{"compound": "C18H26N2O20Yb2", "space_group": "No. 2", "method": "r2SCAN+rVV10", "elastic constant (C45) [GPa]": -5.4, "elastic constant (C46) [GPa]": 2.8, "elastic constant (C56) [GPa]": -3.4}
{"compound": "Bi4 Cs4 Hg1 Rb4 Zn1", "space_group": "No. 12", "system": "external pressure of 1.5 GPa", "method": "HSE06", "longest distance from Cs to its first shell of neighbours [Å]": 4.452, "change in volume [%]": -11.24}
{"compound": "Al2 S6 Zn3", "space_group": "No. 146", "method": "r2SCAN+rVV10", "shear modulus [GPa]": 30, "Young's modulus [GPa]": 77}
{"compound": "Mg2 N4 Si1 Sn1", "space_group": "No. 121", "method": "r²SCAN", "highest polar longitudinal frequency [cm-1]": 864}